Mg2HgCdSe4 [I-42m] by r2SCAN and r2SCAN+rVV10 -> highest LO frequency of the IR-active modes 317 cm⁻¹